Simulation summary

HSE06 predicts that Zn3Al3Sb2AsSe3 in Cm, monoclinic has a unit cell volume of 605.2 Å³ and a number of formula units Z of 2.
PBEsol gives silver(I) bromide (AgBr) in F-43m, cubic a volume of the unit cell of 231.6 Å³, a number of atoms in the cell of 8 and a volume per atom of 28.95 Å³.